Computed values

formula & symmetry & functional & result \\
\hline
LiPdCu$_2$ & P4/mmm & r2SCAN & volume of the unit cell 49.48 Å³; number of formula units Z 1 \\
CuCd(SeO$_3$)$_2$ & P2$_1$/c & r2SCANh & cell volume V 568.4 Å³; number of formula units Z 4 \\